Calculated properties

CdZnTeSe (P3m1) / HSE06 / calculated energy band gap: 0.78 eV
tungsten/diamond(111) / r²SCAN with HSE06 band edges (remark: this method failed its lab check) / φ_Bn: 4.37 eV / φ_Bp: 0.93 eV